Cd1 Cr2 Te4 [Fd-3m, No. 227] was studied in r2SCAN meta-GGA, where its density ρ equals 6.07 g cm⁻³, its energy relative to competing phases equals -2 meV/atom and its cohesive energy of the solid equals 2.94 eV atom⁻¹.

In₀.₇₁Sn₀.₂₉O₁.₆₅ glass was studied in r²SCAN+rVV10 (remark: a learned potential made the glass), where its density ρ equals 6.83 g cm⁻³.

amorphous Si69B24Al7 oxide was studied in r²SCAN+rVV10 (remark: a learned potential made the glass), where its density ρ equals 2.186 g cm⁻³, its Young's modulus E equals 53.5 GPa, its average coordination number of the cations equals 3.74, its average bond length equals 1.579 Å and its per-atom formation energy equals -2.88 eV atom⁻¹.

Within r2SCAN meta-GGA, Cr5 Ge1 [C2/m, No. 12] is found to have a density ρ of 6.79 g cm⁻³, an energy relative to competing phases of 26 meV/atom, a cohesive energy of the solid of 3.53 eV atom⁻¹ and a DOS at the Fermi level of 0.37 per eV per atom.

Hf1 O60 Ti23 Zn12 [Cm, No. 8] was studied in r2SCAN meta-GGA, where its density ρ equals 3.93 g cm⁻³, its energy relative to competing phases equals 126 meV/atom and its cohesive energy of the solid equals 5.95 eV atom⁻¹.

Within r2SCAN meta-GGA, Ge1 O2 Y3 [Immm, No. 71] is found to have a density ρ of 5.81 g cm⁻³.

Within r2SCAN meta-GGA, La3 Nb8 O24 [C2/m, No. 12] is found to have a density ρ of 5.22 g cm⁻³, an energy relative to competing phases of 12 meV/atom, a cohesive energy of the solid of 6.90 eV atom⁻¹ and a DOS at the Fermi level of 0.08 per eV per atom.

Er4 Sb3 Te1 [Pmmm, No. 47] was studied in r²SCAN+D4, where its density ρ equals 8.48 g cm⁻³, its energy relative to competing phases equals 2 meV/atom and its DOS at the Fermi level equals 0.23 per eV per atom.

Sb3Te4 [R-3m] was studied in r²SCAN+D4, where its density ρ equals 6.45 g cm⁻³, its energy relative to competing phases equals 67 meV/atom and its DOS at the Fermi level equals 0.51 per eV per atom.

Within r2SCAN meta-GGA, Al7 As5 P1 Sb1 [R3m, No. 160] is found to have a density ρ of 3.630 g cm⁻³, a mean distance to the closest neighbouring atom of 2.454 Å, an a of 4.043 Å and a mean bond length between the Al site and its 4 nearest neighbours of 2.479 Å.

amorphous Si14Ga13Te73 was studied in a learned potential, where its density ρ equals 4.921 g cm⁻³, its total atomic number density equals 27.921 atoms/nm³ and its average coordination equals 2.656.

Within r²SCAN+rVV10, CrTa2Se2S4 [R3m] is found to have a density ρ of 6.49 g cm⁻³.